DFT results

r2SCAN meta-GGA predicts that Sc2TaC2Br (P-6m2) has a mass density of 7.15 g/cc, a cohesive energy E_c of 6.49 eV/atom and an electronic DOS g(E_F) of 0.098 per eV per atom.
r2SCAN+rVV10 gives HfCu2S3 (Cmc21, No. 36) (NM calculation) a mass density of 6.31 g/cc and a cohesive energy E_c of 5.06 eV/atom.